Calculated properties

Ba8SrGa2 (C2/m) was studied in r²SCAN (remark: metallic, and in good metals electrons carry most of the heat), where its ratio of bulk to shear moduli (K/G) equals 1.72, its longitudinal sound velocity equals 2.27 km/s, its transverse sound velocity equals 1.30 km/s, its average speed of sound equals 1.44 km/s, its Debye temperature equals 116 K and its κL,min equals 0.20 W/(m K).

Within r²SCAN, Zr3Ni2Ge4 (C2/m) (remark: metallic, and in good metals electrons carry most of the heat) is found to have a ratio of bulk to shear moduli (K/G) of 2.41, a longitudinal sound velocity of 5.40 km/s, a transverse sound velocity of 2.79 km/s, an average speed of sound of 3.13 km/s, a Debye temperature of 366 K and a κL,min of 0.95 W/(m K).

Within r²SCAN, Sr2Au5Sn2 (C2/m) (remark: metallic, and in good metals electrons carry most of the heat) is found to have a ratio of bulk to shear moduli (K/G) of 4.12, a longitudinal sound velocity of 2.74 km/s, a transverse sound velocity of 1.17 km/s, an average speed of sound of 1.32 km/s, a Debye temperature of 134 K and a κL,min of 0.33 W/(m K).

Within r²SCAN, HfZrCoSi2 (C2/m) (remark: metallic, and in good metals electrons carry most of the heat) is found to have a ratio of bulk to shear moduli (K/G) of 1.53, a longitudinal sound velocity of 6.19 km/s, a transverse sound velocity of 3.66 km/s, an average speed of sound of 4.05 km/s, a Debye temperature of 482 K and a κL,min of 1.2 W/(m K).

Sc2In3 (Fdd2) was studied in r²SCAN (remark: metallic, and in good metals electrons carry most of the heat), where its ratio of bulk to shear moduli (K/G) equals 2.03, its longitudinal sound velocity equals 4.30 km/s, its transverse sound velocity equals 2.34 km/s, its average speed of sound equals 2.61 km/s, its Debye temperature equals 274 K and its κL,min equals 0.62 W/(m K).

Within r²SCAN, ZrCoCuIn (F-43m) (remark: metallic, and in good metals electrons carry most of the heat) is found to have a ratio of bulk to shear moduli (K/G) of 1.90, a longitudinal sound velocity of 5.11 km/s, a transverse sound velocity of 2.84 km/s, an average speed of sound of 3.16 km/s, a Debye temperature of 373 K and a κL,min of 0.94 W/(m K).

Within r2SCAN+U, CaV4O4(PO4)4 (P-1) is found to have a ratio of bulk to shear moduli (K/G) of 1.58, a longitudinal sound velocity of 7.86 km/s, a transverse sound velocity of 4.60 km/s, an average speed of sound of 5.10 km/s, a Debye temperature of 670 K and a κL,min of 1.8 W/(m K).

Experiment gives BaTiO3 (P4mm) a longitudinal speed of sound of 5.47 km/s (thickness mode of piezoelectric plate) and a transverse speed of sound of 3.03 km/s (293 K, sample density 5.5 g/cm3). barium titanate (P63/mmc) was studied in r²SCAN, where its ratio of bulk to shear moduli (K/G) equals 1.85, its longitudinal sound velocity equals 6.34 km/s, its transverse sound velocity equals 3.55 km/s, its average speed of sound equals 3.95 km/s, its Debye temperature equals 493 K and its κL,min equals 1.3 W/(m K).

Mg6RhPd5 (Cmmm) was studied in r²SCAN (remark: metallic, and in good metals electrons carry most of the heat), where its ratio of bulk to shear moduli (K/G) equals 3.17, its longitudinal sound velocity equals 4.69 km/s, its transverse sound velocity equals 2.21 km/s, its average speed of sound equals 2.49 km/s, its Debye temperature equals 297 K and its κL,min equals 0.82 W/(m K).

Ba4AuSb2 (R-3m) was studied in r2SCAN+rVV10 (remark: metallic, and in good metals electrons carry most of the heat), where its ratio of bulk to shear moduli (K/G) equals 2.42, its longitudinal sound velocity equals 2.85 km/s, its transverse sound velocity equals 1.47 km/s, its average speed of sound equals 1.65 km/s, its Debye temperature equals 144 K and its κL,min equals 0.28 W/(m K).

La2Pd3AuP4 (P-4m2) was studied in r²SCAN (remark: metallic, and in good metals electrons carry most of the heat), where its ratio of bulk to shear moduli (K/G) equals 2.80, its longitudinal sound velocity equals 4.73 km/s, its transverse sound velocity equals 2.32 km/s, its average speed of sound equals 2.61 km/s, its Debye temperature equals 294 K and its κL,min equals 0.75 W/(m K).

Zr3Ag2 (I4/mmm) was studied in r²SCAN (remark: metallic, and in good metals electrons carry most of the heat), where its ratio of bulk to shear moduli (K/G) equals 2.39, its longitudinal sound velocity equals 4.57 km/s, its transverse sound velocity equals 2.37 km/s, its average speed of sound equals 2.65 km/s, its Debye temperature equals 288 K and its κL,min equals 0.69 W/(m K).